Calculated properties

Within GGA-PBEsol, MgCd3Zn2Se6 (space group Cm) is found to have a cell volume (24 atoms) of 621.1 Å³ and a volume per atom of 25.88 Å³.
ordered Ga<sub>0.5</sub>Al<sub>0.5</sub>Sb (space group R3m) was studied in rSCAN, where its cell volume (hexagonal axes) equals 350.9 Å³ and its number of atoms in the cell equals 12.
Zr2WSe7 (space group P1) was studied in r²SCAN+rVV10, where its cell volume (80 atoms) equals 1853 Å³.
orthorhombic tridymite (silica) (space group C222<sub>1</sub>) was studied in non-SCC DFTB (tight binding), where its cell volume (24 atoms) equals 333.7 Å³.
Within GGA-PBEsol, Sc3Pt (space group Cmcm) is found to have a cell volume (16 atoms) of 335.3 Å³.
Within MACE-MPA-0+D3(BJ) (machine-learned potential), MoSSe (space group Cm) is found to have a cell volume (Z = 4) of 226.5 Å³ and a volume per atom of 18.87 Å³.
Within r2SCAN meta-GGA, Ge<sub>2</sub>N<sub>4</sub>Si (space group P2<sub>1</sub>/m) is found to have a cell volume (14 atoms) of 163.4 Å³.
Within PET-OMAD-S+D3(BJ) (machine-learned potential), bismuth telluride (space group R-3m) is found to have a cell volume (hexagonal axes, 15 atoms) of 473.2 Å³ and a volume per atom of 31.55 Å³.
Within r2SCAN meta-GGA, Ge2C3 (space group Cm) is found to have a cell volume (20 atoms) of 214.6 Å³ and a volume per atom of 10.73 Å³.
Within GGA-PBEsol, MnFePtNi (space group R3m) (remark: not the ground state) is found to have a cell volume (hexagonal axes) of 152.4 Å³ and a number of formula units Z of 3.
HfSb<sub>2</sub>Zn (space group R3m) was studied in GGA-PBE, where its cell volume (hexagonal axes, 12 atoms) equals 385.7 Å³ and its volume per atom equals 32.15 Å³.
HfTaC2 (space group P4/mmm) was studied in revPBE, where its cell volume (4 atoms) equals 47.68 Å³.
Within r2SCAN meta-GGA, LiAlSi (space group F-43m) is found to have a cell volume of 208.1 Å³ and a number of formula units Z of 4.
AlAsInSb (space group Pmm2) was studied in GGA-PBE, where its cell volume equals 235.0 Å³, its number of formula units Z equals 2 and its volume per atom equals 29.37 Å³.
Within HSE06 hybrid DFT, Se<sub>3</sub>TaTl (space group Pnma) is found to have a cell volume (Z = 4) of 544.4 Å³ and a volume per atom of 27.22 Å³.
Hf<sub>2</sub>N<sub>4</sub>NbZr (space group I-4m2) was studied in GGA-PBEsol, where its cell volume equals 180.5 Å³ and its number of atoms in the cell equals 16.
Within MACE-MPA-0 (machine-learned potential), C<sub>2</sub>HfSi<sub>2</sub>Sn (space group P3m1) is found to have a cell volume of 194.8 Å³ and a number of formula units Z of 2.
Within r2SCAN meta-GGA, As<sub>6</sub>GaIn<sub>6</sub>P (space group R3m) is found to have a cell volume (hexagonal axes) of 1147 Å³ and a number of atoms in the cell of 42.
Within MACE-MPA-0 (machine-learned potential), Ca3Nb2O8 (space group R-3m) is found to have a cell volume (hexagonal axes) of 591.1 Å³ and a number of formula units Z of 3.
NaO<sub>4</sub>W<sub>2</sub> (space group Fd-3m) was studied in GGA-PBEsol, where its cell volume (Z = 8) equals 661.7 Å³.
NaLa2Os3O11 (space group Pn-3) was studied in r2SCAN meta-GGA, where its cell volume (Z = 4) equals 853.4 Å³.
ScGa5Al2O12 (space group R3) was studied in GGA-PBEsol, where its cell volume (hexagonal axes) equals 580.5 Å³ and its number of atoms in the cell equals 60.
Na<sub>3</sub>O<sub>8</sub>Sc<sub>4</sub>Ti<sub>2</sub> (space group R-3m) was studied in r2SCAN meta-GGA, where its cell volume (hexagonal axes, 51 atoms) equals 594.1 Å³ and its volume per atom equals 11.65 Å³.
Within GGA-PBE, CeO<sub>6</sub>Ta<sub>2</sub> (space group P-1) is found to have a cell volume (18 atoms) of 259.6 Å³.